Calculated properties

Q: What does r2SCAN give for monoclinic Ag2Sc2US6 (#12)?
A: The electron effective mass along an axis tilted 17 degrees from [101] is 14 mₑ, the electron effective mass along [010] is 23 mₑ and the electron effective mass along an axis tilted 19 degrees from [10−1] is 26 mₑ.